Computed values

Sn4Se3S5 (Cm, no. 8) was studied in PBE+D3, where its conventional cell volume equals 591.9 Å³ and its number of formula units Z equals 2.